Simulation summary

compound; space group; system; theory; cleaving energy [J m-2]
SO₆I₂; C2/c; freestanding sheet, number of layers: 1; DFT (LDA); 0.33